Task: estimate the r2SCAN meta-GGA result for Al$_2$Nb$_5$C$_3$ (space group No. 166).
Answer: formation enthalpy -0.62 eV atom⁻¹